Crystal; Space group; Case; Functional; Remark; Result
Y2Au2GeSi; P3m1; -; r²SCAN; -; "permittivity at 633 nm (ε1) -1.0; permittivity at 633 nm (ε2) 28"
Ba3Cr2MoO9; P6_3/mmc; -; r2SCAN+U shifted to the HSE06 gap; -; "refractive index at 589 nm (across c) 2.57; refractive index at 589 nm (along c) 2.66"
Y2FeRuC2; Pmmm; -; r²SCAN; -; volume 16.2 Å³ per atom
O; C2/m; at 6 GPa; HSE06+D3(BJ); doubtful; hole mass (harmonic mean over directions) 1.038 m_e
Au4Mn2Li3; C2/m; -; PBEsol+DMFT; -; "largest lasting moment of a d shell in the paramagnet 3.792 μB; largest instantaneous moment of a d shell 3.879 μB"
Ag7Cu; Fmmm; -; GGA-PBEsol; -; "density of states within about 0.2 eV of the Fermi level 0.274 states/eV per atom; shear modulus (Hill average) 32.54 GPa; Young's modulus (Hill average) 89.71 GPa; Poisson's ratio (Hill average) 0.379; longitudinal speed of sound in a polycrystal 3.965 km/s; transverse speed of sound in a polycrystal 1.753 km/s"
HoHSe; P-6m2; -; r²SCAN; -; "strongest Raman line 166 cm-1; mean electronic permittivity 7.87"
Ru5PdAl6; Immm; -; r²SCAN; -; resistivity times mean free path along worst axis 12.8 ×10⁻¹⁶ Ω m²
Pt6Mn5Ru; C2/m; -; MACE-MPA-0 (machine-learned potential); not the ground state; lowest optical phonon at the zone centre (negative if imaginary) 55.37 cm⁻¹
CoPd3; R-3m; -; r²SCAN; -; "width of hyperbolic range 0.00 eV; mean interband ε2 from 800 to 2500 nm 48"
CaZrWO6; P312; -; GGA-PBEsol; -; static dielectric constant 20.8
V2NiPd8; C2/m; -; r²SCAN; -; "plasma frequency 3.21 eV; rms Fermi velocity 2.98 ×10⁵ m/s; resistivity times mean free path 16.4 ×10⁻¹⁶ Ω m²; lowest plasma frequency 3.02 eV; highest plasma frequency 3.52 eV; resistivity times mean free path along best axis 14.0 ×10⁻¹⁶ Ω m²"
film of Pt on ZnTe(110); -; -; r2SCAN with HSE06 band edges; "this method failed a lab check: a barrier's change between two contacts on one III–V crystal; this method failed a lab check: a barrier's change between two nitrides or other such compounds on Si or Ge"; "electron barrier 1.33 eV; hole barrier 0.63 eV"
MnPd4Cu3Ni; Fmm2; -; r²SCAN; -; "density of states within about 0.2 eV of the Fermi level 0.449 states/eV per atom; spin polarisation near the Fermi level -35.30 %; largest spin moment on one atom 4.020 μB"
defect chalcopyrite ZnGa2Se4; I-4; In substituting for Zn, 1 in 5; PET-MAD-S 1.6 (machine-learned potential); -; substitution energy 0.49 eV
YTe2; P4/nmm; (100) surface, 11.0 Å film; optPBE-vdW; doubtful: it includes the strain energy of another functional's geometry; surface energy 0.50 J/m²
Rh4Ge3As; Pm; -; r²SCAN; -; "elastic constant (C44) 85.0 GPa; elastic constant (C55) 94.3 GPa; elastic constant (C66) 92.4 GPa; elastic constant (C15) -2.8 GPa; elastic constant (C25) 2.1 GPa; elastic constant (C35) -2.3 GPa"
Zn3PtO5; Pmma; -; r²SCAN; -; formation energy -1.31 eV per atom
SrCa2SbN; P4/mmm; electrons in the conduction band; r2SCAN with spin–orbit coupling; The undoped crystal's own electrons and holes change the coefficient by 10 μV/K or more up to 10¹⁸ per cm³ at 600 K and up to 10¹⁹ at 900 K, and the second set's often at heavier doping and lower temperature too. Those values hang on the gap, and on giving electrons and holes the same relaxation time. r2SCAN usually makes a gap too narrow. HSE06 gives these bands a gap of 0.87 eV; "Seebeck coefficient at 600 K (doping 1e+18 per cm³) -477 μV/K; Seebeck coefficient at 600 K (doping 1e+19 per cm³) -302 μV/K; Seebeck coefficient at 600 K (doping 1e+20 per cm³) -132 μV/K"
Na2BeGeO4; P21/c; -; r²SCAN; -; "strongest infrared line 765 cm-1; strongest infrared line's intensity 564 km/mol; total infrared intensity 4221 km/mol; highest polar longitudinal frequency 988 cm-1"
FeCo3Ir4; I4/mmm; -; r²SCAN; -; "reflectance (450 nm) 73 %; reflectance (550 nm) 75 %; reflectance (633 nm) 74 %; reflectance (650 nm) 75 %"
BaGe(AsO4)2; C2/m; at 300 K; r²SCAN; -; "frequency below which heat is carried in 100 nm grains (50%) 99 cm-1; frequency below which heat is carried in 100 nm grains (90%) 356 cm-1"
Y2HfS5; Pnma; -; r²SCAN; -; "electronic permittivity 7.92; ionic permittivity 9.91; refractive index 2.81; birefringence 0.046; reflectance below the gap 0.226; electronic polarisability 27.0 Å³ per formula unit"
LuYO2(O2); Cm; Cl_O center, site 2a at 0.59 0 0.78, in equilibrium with the phases into which the crystal would decompose; r2SCAN with HSE06 band edges; -; "formation energy with Fermi level at valence band top (charge +1) 1.71 eV; formation energy with Fermi level at valence band top (charge 0) 3.95 eV; formation energy with Fermi level at valence band top (charge -1) 6.60 eV"
Na2TlAs; P2_1/m; (010) surface, 4.5 Å film; DFT-LDA; doubtful: it includes the strain energy of another functional's geometry; surface energy 0.44 J/m²
Cs5TaO4Cl2; Amm2; -; r2SCAN+rVV10; -; "electron mass (along b) 0.43 m_e; electron mass (along c) 0.50 m_e; electron mass (along a) 0.51 m_e"
Ca3Mg2Cu2P4; P-3m1; -; HSE; without LO-TO splitting; highest zone-center phonon frequency 357 cm⁻¹
KAc2NpO6(O2); P2/m; -; r²SCAN; -; formation energy -2.79 eV per atom
Ta2WRu5B2; P4/mbm; -; r²SCAN; -; volume 13.1 Å³ per atom
La2CrPdAs2O2; P-4m2; -; r2SCAN with spin–orbit coupling; -; "orbital moments (spins along c, Cr) -0.037 μB; orbital moments (spins along c, Pd) 0.039 μB; orbital moments (spins along a, Pd) 0.030 μB"
luzonite (Cu3AsS4); -; electrons in the conduction band; HSE06 with spin–orbit coupling; -; "Seebeck coefficient at 600 K (doping 1e+18 per cm³) -543 μV/K; Seebeck coefficient at 600 K (doping 1e+19 per cm³) -356 μV/K; Seebeck coefficient at 600 K (doping 1e+20 per cm³) -177 μV/K; Seebeck coefficient at 600 K (doping 1e+21 per cm³) -63 μV/K"
Cu2Al2SeS3; C2; Cr on Cu's site; r2SCAN with HSE06 band edges; -; "zero phonon line (electron capture at charge +1) 1.77 eV; relaxation energy (electron capture at charge +1) 0.22 eV; mean phonon energy (electron capture at charge +1) 34 meV; lower bound on the Huang Rhys factor (electron capture at charge +1) 6.4; classical barrier to nonradiative capture (electron capture at charge +1) 2.77 eV; emission peak if radiative (electron capture at charge +1) 1.55 eV"